{"compound": "NaBiMoO4(SO4)", "space_group": "I-4", "method": "r2SCAN meta-GGA", "V_zz(Na) [×10²¹ V/m²]": 0.33, "(V_xx − V_yy)/V_zz at the Na site": 0.00, "Na quadrupolar coupling magnitude [MHz]": 0.828, "highest nuclear quadrupole resonance frequency of sodium [MHz]": 0.414, "V_zz(Bi) [×10²¹ V/m²]": -21.4, "(V_xx − V_yy)/V_zz at the Bi site": 0.00}
{"compound": "TmNiGa2", "space_group": "Cmcm", "method": "r2SCAN meta-GGA", "V_zz(Ni) [×10²¹ V/m²]": 3.17, "(V_xx − V_yy)/V_zz at the Ni site": 0.56, "Ni quadrupolar coupling magnitude [MHz]": 12.4, "highest nuclear quadrupole resonance frequency of nickel [MHz]": 6.53, "V_zz(Ga) [×10²¹ V/m²]": 6.08, "(V_xx − V_yy)/V_zz at the Ga site": 0.07}
{"compound": "Y2MgCo2", "space_group": "Cmmm", "method": "r2SCAN meta-GGA", "V_zz(Co) [×10²¹ V/m²]": -2.87, "(V_xx − V_yy)/V_zz at the Co site": 0.91, "Co quadrupolar coupling magnitude [MHz]": 29.1, "highest nuclear quadrupole resonance frequency of cobalt [MHz]": 5.69}
{"compound": "CaLa2Ir2", "space_group": "P4/mbm", "method": "r2SCAN meta-GGA", "V_zz(Ca) [×10²¹ V/m²]": 3.14, "(V_xx − V_yy)/V_zz at the Ca site": 0.00, "Ca quadrupolar coupling magnitude [MHz]": 3.10, "highest nuclear quadrupole resonance frequency of calcium [MHz]": 0.664, "V_zz(La) [×10²¹ V/m²]": 7.13, "(V_xx − V_yy)/V_zz at the La site": 0.70}
{"compound": "Rb2PtCl4F2", "space_group": "I4/mmm", "method": "r2SCAN+rVV10", "V_zz(Rb) [×10²¹ V/m²]": -1.63, "(V_xx − V_yy)/V_zz at the Rb site": 0.00, "Rb quadrupolar coupling magnitude [MHz]": 5.26, "highest nuclear quadrupole resonance frequency of rubidium [MHz]": 2.63, "V_zz(Cl) [×10²¹ V/m²]": 25.8, "(V_xx − V_yy)/V_zz at the Cl site": 0.07}
{"compound": "CsKTcO4", "space_group": "P21/m", "method": "r2SCAN meta-GGA", "V_zz(Cs) [×10²¹ V/m²]": -3.39, "(V_xx − V_yy)/V_zz at the Cs site": 0.04, "Cs quadrupolar coupling magnitude [MHz]": 0.281, "highest nuclear quadrupole resonance frequency of cesium [MHz]": 0.060, "V_zz(K) [×10²¹ V/m²]": -0.91, "(V_xx − V_yy)/V_zz at the K site": 0.44}
{"compound": "CoNiPd4", "space_group": "Cmmm", "method": "r2SCAN meta-GGA", "V_zz(Co) [×10²¹ V/m²]": -3.61, "(V_xx − V_yy)/V_zz at the Co site": 0.10, "Co quadrupolar coupling magnitude [MHz]": 36.7, "highest nuclear quadrupole resonance frequency of cobalt [MHz]": 7.85, "V_zz(Ni) [×10²¹ V/m²]": 3.55, "(V_xx − V_yy)/V_zz at the Ni site": 0.81}
{"compound": "CdGa2Br2Cl6", "space_group": "P-3", "method": "r2SCAN+rVV10", "V_zz(Br) [×10²¹ V/m²]": 50.4, "(V_xx − V_yy)/V_zz at the Br site": 0.00, "Br quadrupolar coupling magnitude [MHz]": 376, "highest nuclear quadrupole resonance frequency of bromine [MHz]": 188, "V_zz(Cl) [×10²¹ V/m²]": 16.9, "(V_xx − V_yy)/V_zz at the Cl site": 0.51}
{"compound": "BaCoGe2", "space_group": "Cmcm", "method": "r2SCAN meta-GGA", "V_zz(Ba) [×10²¹ V/m²]": 1.69, "(V_xx − V_yy)/V_zz at the Ba site": 0.36, "Ba quadrupolar coupling magnitude [MHz]": 9.67, "highest nuclear quadrupole resonance frequency of barium [MHz]": 4.94, "V_zz(Co) [×10²¹ V/m²]": 1.48, "(V_xx − V_yy)/V_zz at the Co site": 0.55}
{"compound": "LiHg2I", "space_group": "Cmcm", "method": "r2SCAN+rVV10", "V_zz(Li) [×10²¹ V/m²]": 0.02, "V_zz(I) [×10²¹ V/m²]": 3.98, "(V_xx − V_yy)/V_zz at the I site": 0.96, "I quadrupolar coupling magnitude [MHz]": 66.2, "highest nuclear quadrupole resonance frequency of iodine [MHz]": 17.6}
{"compound": "CrZr3S6", "space_group": "R-3", "method": "r2SCAN meta-GGA", "V_zz(Cr) [×10²¹ V/m²]": -0.43, "(V_xx − V_yy)/V_zz at the Cr site": 0.00, "Cr quadrupolar coupling magnitude [MHz]": 1.56, "highest nuclear quadrupole resonance frequency of chromium [MHz]": 0.779, "V_zz(S) [×10²¹ V/m²]": 2.89, "(V_xx − V_yy)/V_zz at the S site": 0.83}
{"compound": "CsCe2Te6", "space_group": "Amm2", "method": "r2SCAN+rVV10", "V_zz(Cs) [×10²¹ V/m²]": -5.87, "(V_xx − V_yy)/V_zz at the Cs site": 0.06, "Cs quadrupolar coupling magnitude [MHz]": 0.487, "highest nuclear quadrupole resonance frequency of cesium [MHz]": 0.104}
{"compound": "Rb2ScF5", "space_group": "C2/m", "method": "r2SCAN meta-GGA", "V_zz(Sc) [×10²¹ V/m²]": -1.63, "(V_xx − V_yy)/V_zz at the Sc site": 0.73, "Sc quadrupolar coupling magnitude [MHz]": 8.69, "highest nuclear quadrupole resonance frequency of scandium [MHz]": 1.76}
{"compound": "Sr2TiGeO6", "space_group": "Fm-3m", "method": "r2SCAN meta-GGA", "V_zz(Sr) [×10²¹ V/m²]": 0.00, "V_zz(Ti) [×10²¹ V/m²]": 0.00, "V_zz(Ge) [×10²¹ V/m²]": 0.00, "V_zz(O) [×10²¹ V/m²]": 7.27, "(V_xx − V_yy)/V_zz at the O site": 0.00, "O quadrupolar coupling magnitude [MHz]": 4.50}
{"compound": "BaCuAs2", "space_group": "Cmcm", "method": "r2SCAN meta-GGA", "V_zz(Ba) [×10²¹ V/m²]": 1.25, "(V_xx − V_yy)/V_zz at the Ba site": 0.30, "Ba quadrupolar coupling magnitude [MHz]": 7.15, "highest nuclear quadrupole resonance frequency of barium [MHz]": 3.63, "V_zz(Cu) [×10²¹ V/m²]": -0.60, "(V_xx − V_yy)/V_zz at the Cu site": 0.40}
{"compound": "ErZnGa", "space_group": "P63mc", "method": "r2SCAN meta-GGA", "V_zz(Zn) [×10²¹ V/m²]": 3.83, "(V_xx − V_yy)/V_zz at the Zn site": 0.00, "Zn quadrupolar coupling magnitude [MHz]": 11.3, "highest nuclear quadrupole resonance frequency of zinc [MHz]": 3.39, "V_zz(Ga) [×10²¹ V/m²]": 4.20, "(V_xx − V_yy)/V_zz at the Ga site": 0.00}